{"compound": "CoCl3", "space_group": "R-3", "method": "MS2", "remark": "doubtful: it includes the strain energy of another functional's geometry", "E − E(C2/m) [meV atom⁻¹]": 0.52}